Sr3Fe2O4Br2 (I4/mmm); r2SCAN; elastic constant C13 20.13 GPa; elastic constant C33 24.73 GPa; elastic constant C44 26.79 GPa; largest spin moment on one atom 3.487 μB; Poisson's ratio (Hill average) 0.203; longitudinal speed of sound in a polycrystal 4.073 km/s
InTaNi2 (P4/mmm); HSE06; elastic constant C13 105.3 GPa; elastic constant C33 241.4 GPa; elastic constant C44 47.36 GPa; Poisson's ratio (Hill average) 0.328; longitudinal speed of sound in a polycrystal 4.579 km/s; transverse speed of sound in a polycrystal 2.315 km/s
C$_7$Si$_4$Ti$_3$ (R3m, No. 160); HSE06; elastic constant C13 97.02 GPa; elastic constant C33 428.9 GPa; elastic constant C44 33.14 GPa; Poisson's ratio (Hill average) 0.325
SrPdZn (P-6m2); PBEsol; elastic constant C13 37.36 GPa; elastic constant C33 56.39 GPa; elastic constant C44 25.49 GPa; Drude plasma energy (mean over directions) 5.150 eV; Drude plasma energy (in the basal plane) 5.620 eV; Drude plasma energy (along c) 4.048 eV
Cl$_2$Mg$_2$Te (P-3m1, No. 164); r²SCAN+D3(BJ); elastic constant C13 13.71 GPa; elastic constant C33 34.72 GPa; elastic constant C44 11.96 GPa; Poisson's ratio (Hill average) 0.245; longitudinal speed of sound in a polycrystal 4.007 km/s; transverse speed of sound in a polycrystal 2.329 km/s
BeCd2ZnS4 (R3m); PBEsol; elastic constant C13 49.09 GPa; elastic constant C33 145.9 GPa; elastic constant C44 20.20 GPa; Poisson's ratio (Hill average) 0.345; longitudinal speed of sound in a polycrystal 4.834 km/s; transverse speed of sound in a polycrystal 2.349 km/s
CuIrSr$_2$ (R3m, No. 160); PBEsol; elastic constant C13 9.47 GPa; elastic constant C33 29.97 GPa; elastic constant C44 4.54 GPa; Poisson's ratio (Hill average) 0.311
BMgN$_2$Na (I-4m2, No. 119); PBEsol; elastic constant C13 54.00 GPa; elastic constant C33 111.2 GPa; elastic constant C44 7.42 GPa; Poisson's ratio (Hill average) 0.394; longitudinal speed of sound in a polycrystal 6.927 km/s; transverse speed of sound in a polycrystal 2.902 km/s
Cu$_2$RhSc (I4/mmm, No. 139); LDA; elastic constant C13 131.8 GPa; elastic constant C33 241.1 GPa; elastic constant C44 100.2 GPa; Poisson's ratio (Hill average) 0.315; longitudinal speed of sound in a polycrystal 5.616 km/s; transverse speed of sound in a polycrystal 2.917 km/s